Computed values

| Compound | Symmetry | Theory | Result |
|---|---|---|---|
| LaMn2B2 | I4/mmm | r2SCAN meta-GGA | unit cell volume 145.5 Å³; number of atoms in the cell 10 |
| tetragonal Sb2Se | P4/nmm | PBE+D3 | unit cell volume 164.8 Å³; number of formula units Z 2 |